{"compound": "orthorhombic La4InC", "space_group": "No. 63", "method": "r²SCAN", "energy above hull (E_hull) [meV/atom]": 82, "energy of cohesion [eV atom⁻¹]": 4.62, "D(E_F) [per eV per atom]": 0.78, "bare Sommerfeld coefficient [mJ/(mol K²)]": 10.98, "crystallographic density D_x [g/cm^3]": 6.14}
{"compound": "monoclinic Sc4Ti2Ge3C3", "space_group": "No. 15", "method": "r²SCAN", "energy above hull (E_hull) [meV/atom]": 46, "energy of cohesion [eV atom⁻¹]": 5.84, "D(E_F) [per eV per atom]": 0.41, "bare Sommerfeld coefficient [mJ/(mol K²)]": 11.6, "crystallographic density D_x [g/cm^3]": 4.77}
{"compound": "tetragonal SrCoNiSi2", "space_group": "No. 119", "method": "r²SCAN", "energy above hull (E_hull) [meV/atom]": 15, "energy of cohesion [eV atom⁻¹]": 4.61, "D(E_F) [per eV per atom]": 0.40, "bare Sommerfeld coefficient [mJ/(mol K²)]": 4.75, "crystallographic density D_x [g/cm^3]": 5.19}
{"compound": "MnPd2Cu3", "space_group": "Fddd", "method": "r²SCAN", "energy above hull (E_hull) [meV/atom]": 55, "energy of cohesion [eV atom⁻¹]": 4.05, "D(E_F) [per eV per atom]": 0.33, "bare Sommerfeld coefficient [mJ/(mol K²)]": 4.62, "crystallographic density D_x [g/cm^3]": 9.58}
{"compound": "hexagonal MnNiAs", "space_group": "No. 189", "method": "r²SCAN", "energy above hull (E_hull) [meV/atom]": 18, "energy of cohesion [eV atom⁻¹]": 3.98, "D(E_F) [per eV per atom]": 0.37, "bare Sommerfeld coefficient [mJ/(mol K²)]": 2.58, "crystallographic density D_x [g/cm^3]": 7.63}
{"compound": "monoclinic NiPd2Se6", "space_group": "No. 12", "method": "r²SCAN+rVV10", "energy above hull (E_hull) [meV/atom]": 41, "energy of cohesion [eV atom⁻¹]": 3.62, "D(E_F) [per eV per atom]": 0.27, "bare Sommerfeld coefficient [mJ/(mol K²)]": 5.76, "crystallographic density D_x [g/cm^3]": 6.56}
{"compound": "orthorhombic La3CuO", "space_group": "No. 62", "method": "r²SCAN", "energy above hull (E_hull) [meV/atom]": 12, "energy of cohesion [eV atom⁻¹]": 4.99, "D(E_F) [per eV per atom]": 0.63, "bare Sommerfeld coefficient [mJ/(mol K²)]": 7.40, "crystallographic density D_x [g/cm^3]": 6.74}
{"compound": "monoclinic Ba6AsS2I3", "space_group": "No. 12", "method": "r²SCAN+rVV10", "energy above hull (E_hull) [meV/atom]": 0.0, "energy of cohesion [eV atom⁻¹]": 4.20, "D(E_F) [per eV per atom]": 0.41, "bare Sommerfeld coefficient [mJ/(mol K²)]": 11.5, "crystallographic density D_x [g/cm^3]": 4.90, "formation energy per atom including spin-orbit coupling [eV atom⁻¹]": -1.954}
{"compound": "tetragonal Hf5Fe4Ag", "space_group": "No. 123", "method": "r²SCAN", "energy above hull (E_hull) [meV/atom]": 83, "energy of cohesion [eV atom⁻¹]": 5.44, "D(E_F) [per eV per atom]": 0.44, "bare Sommerfeld coefficient [mJ/(mol K²)]": 10.5, "crystallographic density D_x [g/cm^3]": 12.41, "formation energy per atom including spin-orbit coupling [eV atom⁻¹]": -0.113}
{"compound": "orthorhombic ScPtCu", "space_group": "No. 63", "method": "r²SCAN", "energy above hull (E_hull) [meV/atom]": 120, "energy of cohesion [eV atom⁻¹]": 5.29, "D(E_F) [per eV per atom]": 0.41, "bare Sommerfeld coefficient [mJ/(mol K²)]": 2.88, "crystallographic density D_x [g/cm^3]": 10.29, "formation energy per atom including spin-orbit coupling [eV atom⁻¹]": -0.735}
{"compound": "orthorhombic Cu2RhGe", "space_group": "No. 69", "method": "r²SCAN", "energy above hull (E_hull) [meV/atom]": 109, "energy of cohesion [eV atom⁻¹]": 4.45, "D(E_F) [per eV per atom]": 0.52, "bare Sommerfeld coefficient [mJ/(mol K²)]": 4.92, "crystallographic density D_x [g/cm^3]": 9.81}
{"compound": "tetragonal Fr4RbBr4", "space_group": "No. 87", "method": "r²SCAN+rVV10", "energy above hull (E_hull) [meV/atom]": 71, "D(E_F) [per eV per atom]": 0.17, "bare Sommerfeld coefficient [mJ/(mol K²)]": 3.60, "crystallographic density D_x [g/cm^3]": 4.48, "formation energy per atom including spin-orbit coupling [eV atom⁻¹]": -1.711}
{"compound": "tetragonal Sc5CoPt2In2", "space_group": "No. 127", "method": "r²SCAN", "energy above hull (E_hull) [meV/atom]": 127, "energy of cohesion [eV atom⁻¹]": 4.83, "D(E_F) [per eV per atom]": 0.58, "bare Sommerfeld coefficient [mJ/(mol K²)]": 13.7, "crystallographic density D_x [g/cm^3]": 7.44, "formation energy per atom including spin-orbit coupling [eV atom⁻¹]": -0.716}
{"compound": "tetragonal Ba2AuIn4Sn3", "space_group": "No. 115", "method": "r²SCAN", "energy above hull (E_hull) [meV/atom]": 64, "energy of cohesion [eV atom⁻¹]": 3.17, "D(E_F) [per eV per atom]": 0.35, "bare Sommerfeld coefficient [mJ/(mol K²)]": 8.3, "crystallographic density D_x [g/cm^3]": 7.06, "formation energy per atom including spin-orbit coupling [eV atom⁻¹]": -0.486}
{"compound": "CaPd14Bi", "space_group": "P4/mmm", "method": "r²SCAN", "energy above hull (E_hull) [meV/atom]": 29, "energy of cohesion [eV atom⁻¹]": 4.05, "D(E_F) [per eV per atom]": 1.13, "bare Sommerfeld coefficient [mJ/(mol K²)]": 42.7, "crystallographic density D_x [g/cm^3]": 11.32, "formation energy per atom including spin-orbit coupling [eV atom⁻¹]": -0.174}
{"compound": "monoclinic Cs3PaNp2Se6", "space_group": "No. 12", "method": "r²SCAN+rVV10", "energy above hull (E_hull) [meV/atom]": 5, "energy of cohesion [eV atom⁻¹]": 4.65, "D(E_F) [per eV per atom]": 0.46, "bare Sommerfeld coefficient [mJ/(mol K²)]": 13.0, "crystallographic density D_x [g/cm^3]": 6.53, "formation energy per atom including spin-orbit coupling [eV atom⁻¹]": -1.682}
{"compound": "orthorhombic Nb5Co", "space_group": "No. 65", "method": "r²SCAN", "energy above hull (E_hull) [meV/atom]": 49, "energy of cohesion [eV atom⁻¹]": 6.15, "D(E_F) [per eV per atom]": 0.89, "bare Sommerfeld coefficient [mJ/(mol K²)]": 12.66, "crystallographic density D_x [g/cm^3]": 8.60}
{"compound": "orthorhombic Er2YbS4", "space_group": "No. 62", "method": "r²SCAN", "energy above hull (E_hull) [meV/atom]": 0.0, "D(E_F) [per eV per atom]": 0.35, "bare Sommerfeld coefficient [mJ/(mol K²)]": 5.74, "crystallographic density D_x [g/cm^3]": 6.66, "net moment μ_net not counting the erbium 4f electrons [μB per formula unit]": 0.06, "formation energy per atom including spin-orbit coupling [eV atom⁻¹]": -2.418}
{"compound": "VFeP", "space_group": "P21/m", "method": "r²SCAN", "energy above hull (E_hull) [meV/atom]": 22, "energy of cohesion [eV atom⁻¹]": 4.93, "D(E_F) [per eV per atom]": 0.31, "bare Sommerfeld coefficient [mJ/(mol K²)]": 2.22, "crystallographic density D_x [g/cm^3]": 6.65}
{"compound": "hexagonal YAuZn4", "space_group": "No. 187", "method": "r²SCAN", "energy above hull (E_hull) [meV/atom]": 17, "energy of cohesion [eV atom⁻¹]": 2.67, "D(E_F) [per eV per atom]": 0.33, "bare Sommerfeld coefficient [mJ/(mol K²)]": 4.68, "crystallographic density D_x [g/cm^3]": 8.77, "formation energy per atom including spin-orbit coupling [eV atom⁻¹]": -0.445}
{"compound": "monoclinic Ba8Mg2In", "space_group": "No. 12", "method": "r²SCAN", "energy above hull (E_hull) [meV/atom]": 25, "energy of cohesion [eV atom⁻¹]": 2.14, "D(E_F) [per eV per atom]": 0.69, "bare Sommerfeld coefficient [mJ/(mol K²)]": 17.9, "crystallographic density D_x [g/cm^3]": 3.73}
{"compound": "monoclinic Sr8Pt2In", "space_group": "No. 12", "method": "r²SCAN", "energy above hull (E_hull) [meV/atom]": 87, "energy of cohesion [eV atom⁻¹]": 3.01, "D(E_F) [per eV per atom]": 0.81, "bare Sommerfeld coefficient [mJ/(mol K²)]": 21.0, "crystallographic density D_x [g/cm^3]": 4.83, "formation energy per atom including spin-orbit coupling [eV atom⁻¹]": -0.431}
{"compound": "tetragonal Y2ScIr4Ga3", "space_group": "No. 115", "method": "r²SCAN", "energy above hull (E_hull) [meV/atom]": 70, "energy of cohesion [eV atom⁻¹]": 5.78, "D(E_F) [per eV per atom]": 0.52, "bare Sommerfeld coefficient [mJ/(mol K²)]": 12.3, "crystallographic density D_x [g/cm^3]": 10.75, "formation energy per atom including spin-orbit coupling [eV atom⁻¹]": -0.833}
{"compound": "hexagonal ErPtAs", "space_group": "No. 194", "method": "r²SCAN", "remark": "4f levels left out", "energy above hull (E_hull) [meV/atom]": 14, "D(E_F) [per eV per atom]": 0.21, "bare Sommerfeld coefficient [mJ/(mol K²)]": 1.47, "crystallographic density D_x [g/cm^3]": 12.34, "formation energy per atom including spin-orbit coupling [eV atom⁻¹]": -1.344}
{"compound": "tetragonal Nb2CrRh9", "space_group": "No. 123", "method": "r²SCAN", "energy above hull (E_hull) [meV/atom]": 24, "energy of cohesion [eV atom⁻¹]": 5.86, "D(E_F) [per eV per atom]": 0.69, "bare Sommerfeld coefficient [mJ/(mol K²)]": 19.4, "crystallographic density D_x [g/cm^3]": 11.37}
{"compound": "tetragonal Sr8GaRh3O16", "space_group": "No. 121", "method": "r²SCAN", "energy above hull (E_hull) [meV/atom]": 0.0, "energy of cohesion [eV atom⁻¹]": 5.13, "D(E_F) [per eV per atom]": 0.38, "bare Sommerfeld coefficient [mJ/(mol K²)]": 24.6, "crystallographic density D_x [g/cm^3]": 5.81}
{"compound": "Hf9W4Fe", "space_group": "P63/mmc", "method": "r²SCAN", "energy above hull (E_hull) [meV/atom]": 45, "energy of cohesion [eV atom⁻¹]": 6.75, "D(E_F) [per eV per atom]": 0.93, "bare Sommerfeld coefficient [mJ/(mol K²)]": 30.7, "crystallographic density D_x [g/cm^3]": 14.46, "formation energy per atom including spin-orbit coupling [eV atom⁻¹]": -0.054}
{"compound": "rhombohedral Nb2Cr3Si", "space_group": "No. 166", "method": "r²SCAN", "energy above hull (E_hull) [meV/atom]": 111, "energy of cohesion [eV atom⁻¹]": 4.88, "D(E_F) [per eV per atom]": 0.47, "bare Sommerfeld coefficient [mJ/(mol K²)]": 6.72, "crystallographic density D_x [g/cm^3]": 7.48}
{"compound": "orthorhombic MnCu3", "space_group": "No. 59", "method": "r²SCAN", "energy above hull (E_hull) [meV/atom]": 16, "energy of cohesion [eV atom⁻¹]": 3.76, "D(E_F) [per eV per atom]": 0.34, "bare Sommerfeld coefficient [mJ/(mol K²)]": 3.24, "crystallographic density D_x [g/cm^3]": 8.33}
{"compound": "orthorhombic ScMnGe2", "space_group": "No. 55", "method": "r²SCAN", "energy above hull (E_hull) [meV/atom]": 0.0, "energy of cohesion [eV atom⁻¹]": 4.31, "D(E_F) [per eV per atom]": 0.37, "bare Sommerfeld coefficient [mJ/(mol K²)]": 3.48, "crystallographic density D_x [g/cm^3]": 6.10}
{"compound": "orthorhombic V6RuIr5", "space_group": "No. 65", "method": "r²SCAN", "energy above hull (E_hull) [meV/atom]": 64, "energy of cohesion [eV atom⁻¹]": 6.33, "D(E_F) [per eV per atom]": 0.97, "bare Sommerfeld coefficient [mJ/(mol K²)]": 27.4, "crystallographic density D_x [g/cm^3]": 13.8, "formation energy per atom including spin-orbit coupling [eV atom⁻¹]": -0.498}
{"compound": "rhombohedral Tl2Cu3(AsF6)F6", "space_group": "No. 166", "method": "r²SCAN+U+rVV10", "energy above hull (E_hull) [meV/atom]": 84, "D(E_F) [per eV per atom]": 0.37, "bare Sommerfeld coefficient [mJ/(mol K²)]": 15.8, "crystallographic density D_x [g/cm^3]": 5.37, "formation energy per atom including spin-orbit coupling [eV atom⁻¹]": -1.947}